We ran r²SCAN on rutile TaO2 (space group P42/mnm) and found that its lowest zone-centre optic mode frequency (negative when imaginary) is 92.52 1/cm.

We ran HSE06 on Ca2PF (space group Pmmn) and found that its computed minimum vertical gap between the valence and conduction bands is 1.91 eV and its computed E_gap with SO coupling is 1.89 eV.

We ran r²SCAN on NbFeAl2 (space group P4/mmm, no. 123) and found that its interband imaginary permittivity ε″ at 0.5 eV is 44, its interband imaginary permittivity ε″ at 0.75 eV is 45, its interband imaginary permittivity ε″ at 1 eV is 29, its interband imaginary permittivity ε″ at 1.25 eV is 26, its interband imaginary permittivity ε″ at 1.5 eV is 21 and its interband imaginary permittivity ε″ at 2 eV is 20.

When Sr4NiO6 (space group R-3c) (at 300 K) is calculated with r2SCAN+U, the a-axis lattice thermal conductivity of a single 100 nm grain is 2.9 W/m·K, the b-axis lattice thermal conductivity of a single 100 nm grain is 2.9 W/m·K and the κ_L along c in a single 100 nm grain is 3.7 W/m·K.

When Pt3In2Bi (space group Cmcm, no. 63) is calculated with r²SCAN, the optical absorption per unit volume of a small spherical particle in water between 400 and 700 nm is 18 μm²/μm³ and the optical absorption per unit volume of a small spherical particle in water between 700 and 1350 nm is 4.8 μm²/μm³.

When Y3ZrO (space group Pm-3m, no. 221) is calculated with SevenNet-l3i5 (machine-learned potential) (remark: without LO-TO splitting), the ω_max(Γ) is 274 1/cm.

When BaFe3(CO3)4 (space group R3) is calculated with r2SCAN+U, the paramagnetic Curie–Weiss temperature is -7.7 K.

We ran r²SCAN on EuGa2O(BO3)2 (space group C2, no. 5) and found that its avg. Bader charge (Eu) is 1.67 e, its avg. Bader charge (Ga) is 2.00 e, its avg. Bader charge (B) is 2.42 e and its avg. Bader charge (O) is -1.50 e.

We ran MACE-MPA-0 (machine-learned potential) on VPtGa (space group I4mm, no. 107) and found that its average volume per atom is 14 Å^3/atom.

When InNiSb (space group F-43m, no. 216) is calculated with PBEsol+DMFT, the max. long-lived d moment (PM state) is 0.056 μ_B, the maximum instantaneous local moment of a d shell is 0.953 μ_B and the quasiparticle mass renormalization is 1.166.

We ran r²SCAN on a (001)-oriented surface of hausmannite (trimanganese tetraoxide) and found that its surface energy per unit area is 0.9 J/m².

When Sr on CdZnTe2(110) is calculated with r2SCAN with HSE06 band edges (remark: this method failed a lab check: a barrier's change between two contacts on one III–V crystal; this method failed a lab check: a barrier's change between two nitrides or other such compounds on Si or Ge), the n-type Schottky barrier height is 0.00 eV and the p-type Schottky barrier height is 1.48 eV.

We ran r2SCAN+U on CaV3(P2O7)2 (space group P21/c) and found that its formation energy is -2.6 eV atom⁻¹.

When ordered Hf0.75Zr0.25S2 (space group R-3m, no. 166) is calculated with r2SCAN+rVV10, the root-mean-square displacement of Hf along one axis at 0 K is 0.035 Å, the root-mean-square displacement of Zr along one axis at 0 K is 0.042 Å and the root-mean-square displacement of S along one axis at 0 K is 0.049 Å.

We ran r²SCAN on La2NHTe (space group I-4m2, no. 119) (at 600 kelvin) and found that its median speed of the phonons responsible for heat conduction along the easiest heat-flow direction is 1.5 km s⁻¹ and its median relaxation time of heat-carrying phonons along the highest-κ direction is 5.1 ps.

When Mg3Pt2Ge3 (space group Cmcm, no. 63) is calculated with r²SCAN, the real part of the relative permittivity at 633 nm is -1.2 and the imaginary relative permittivity (2nk) at 633 nm is 17.